[r²SCAN with HSE06 band edges] NbRh on an AlN(000-1) substrate (remark: this method failed its lab check): electron barrier = 2.33 eV, hole barrier = 3.28 eV
[r2SCAN] Ni2Y5Si (space group I4/mcm): colour CIELAB (L*) = 78, colour CIELAB (a*) = 1, colour CIELAB (b*) = 6, colour CIELAB (C*) = 6
[HSE03] ordered Hf0.75Ti0.25Pd3 (space group P-3m1): density of states within about 0.4 eV of the Fermi level = 0.184 states/eV per atom
[r²SCAN+rVV10 with HSE06 band edges] Cd2HgSe3 (space group Cc), Se_Cd center, Wyckoff position 4a at (0.5, 0.08, 0.5), chemical potentials most favourable to the defect (remark: further charges may be stable): formation energy with Fermi level in mid gap = 1.51 eV
[r²SCAN+rVV10] SnMn4Te8 (space group R-3m): band centre from the Fermi level (filled shells, Te 5s) = -11.29 eV, electrons per atom (filled shells, Te 5p) = 4.5, band centre from the Fermi level (filled shells, Te 5p) = -2.79 eV
[r2SCAN] YMo3B7 (space group Pnma): absorption of a small sphere in water (400 to 700 nm) = 12 μm²/μm³, absorption of a small sphere in water (700 to 1350 nm) = 4.3 μm²/μm³
[r²SCAN+rVV10] kingite (Al3(PO4)2F3·7H2O): formation energy = -1.99 eV per atom
[r²SCAN+rVV10] CdTl2SiSe4 (space group I-42m): mean Bader basin volume (Tl) = 27.6 Å³, mean Bader basin volume (Cd) = 20.4 Å³, mean Bader basin volume (Si) = 8.6 Å³, mean Bader basin volume (Se) = 32.2 Å³
[r²SCAN+U] KPbCrF6 (space group P-31c): site moments (Cr) = 2.42 μB
[r2SCAN] calcium ferrite-type CaAl2O4 (space group Pnma), (001) face, O termination above CaO: filled surface states above valence top = 1.19 eV, empty surface states below conduction bottom = 0.36 eV, tensile surface stress averaged over directions = 2.0 N/m
[r²SCAN+rVV10] Ru(0001)/GaAs(111)B: shortest distance across = 2.39 Å, interface dipole = -0.0502 eV
[r2SCAN] Fe2VTaSb2 (space group Pm): electron mass (at 4° from the normal to the ab plane) = 0.47 m_e, electron mass (along b) = 0.51 m_e, electron mass (at 4° from a) = 0.56 m_e
[r²SCAN+rVV10 with HSE06 band edges] SrBi2Ta2O9(100)/Ag2ZnSnS4(001) stack: valence offset (film less substrate) = -2.63 eV, conduction offset (film less substrate) = -0.221 eV
[r2SCAN] Ga2Cu9Ca (space group I41/amd), H_i center: binding energy of one added H atom = 0.08 eV, volume that one added H atom takes up = 2.1 Å³, change of the cell's net moment with one H atom added = 0.00 μB
[r2SCAN] ordered Hf3In0.5Ga0.5 (space group P4/mmm): quadrupole coupling size (Ga) = 2.46 MHz, highest NQR line (Ga) = 1.23 MHz
[HSE06] Ta3SBr7 (space group Cm): calculated band gap = 1.58 eV
[r2SCAN] Pt5Rh2Ni (space group Fmmm): volume = 14.5 Å³ per atom
[r²SCAN+rVV10] Sn4PdP2 (space group P2/m): interband ε2 (3 eV) = 15, interband ε2 (5 eV) = 9.2
[SCAN] ordered Sn0.4Ge0.2Si0.4 (space group Imm2), In_Si center (site 4 of 4), with 12.5% indium: density of states within about 0.4 eV of the Fermi level = 0.136 states/eV per atom
[HSE06 + SOC] zinc-blende BeS (space group F-43m), holes: highest power factor over relaxation time (300 K) = 17 ×10¹⁰ W/(m K² s), highest power factor over relaxation time (600 K) = 51 ×10¹⁰ W/(m K² s), highest power factor over relaxation time (900 K) = 90 ×10¹⁰ W/(m K² s)
[HSE06] gamma-triphosphorus pentanitride: calculated band gap = 4.13 eV [measured: P3N5 (amorphous): optical gap = 5.1 eV (film, approximate value)]
[r²SCAN+U] AlFeMg2KSi3O12 (space group P1): field gradient Vzz (K) = 0.62 ×10²¹ V/m², field gradient's asymmetry (K) = 0.11, quadrupole coupling size (K) = 0.900 MHz, highest NQR line (K) = 0.451 MHz, field gradient Vzz (Fe) = -11.5 ×10²¹ V/m², field gradient's asymmetry (Fe) = 0.13
[r2SCAN] InCuMgLa (space group F-43m): shear modulus = 20.5 GPa, Young's modulus = 54.9 GPa, Poisson ratio = 0.34, density = 6.03 g/cm³, hydrostatic bulk modulus = 57.8 GPa, universal anisotropy index = 0.06
[r²SCAN+U] SrCo2(AsO4)2 (space group R-3): highest phonon frequency = 925 cm-1, highest longitudinal phonon frequency at gamma = 921 cm-1, mean phonon frequency = 368 cm-1, Debye temperature of the mean phonon frequency = 706 K, widest phonon gap = 241 cm-1, zero point energy = 68.5 meV/atom
[r²SCAN+rVV10 and r²SCAN] zinc telluride (space group P6422): elastic constant (C11) = 94.8 GPa, elastic constant (C12) = 32.3 GPa, elastic constant (C13) = 40.6 GPa, elastic constant (C33) = 101 GPa, elastic constant (C44) = 33.4 GPa
[r²SCAN + SOC] MgRb2H4 (space group Pnma), hole transport: Seebeck coefficient at 300 K (doping 1e+18 per cm³) = 664 μV/K, Seebeck coefficient at 300 K (doping 1e+19 per cm³) = 466 μV/K, Seebeck coefficient at 300 K (doping 1e+20 per cm³) = 270 μV/K, Seebeck coefficient at 300 K (doping 1e+21 per cm³) = 93 μV/K
[r2SCAN] Zr2HfO (space group C2): calculated band gap = 0.00 eV
[MACE-MPA-0 (machine-learned potential)] CoHgC4N4Se4 (space group I-4): formation energy = 0.24 eV per atom
[r2SCAN] PtLaCaGe2 (space group C2/m): volume = 23.7 Å³ per atom
[BSE on r²SCAN] NiP4F12 (space group I-43m): linear dichroism of the P K edge = 0.00 Mb, depth of the P K edge's first peak under the conduction band by the Bethe-Salpeter equation = 5.0 eV
[r2SCAN] Al0.867Co0.133P (space group F-43m), disordered solid solution: density = 2.61 g/cm³
[r2SCAN] Sn5Ir3Ac2 (space group Ibam), (010) face (remark: on (010), with the saddle 0.31 eV below the gas): barrier to splitting gaseous H2O in r2SCAN = 0.00 eV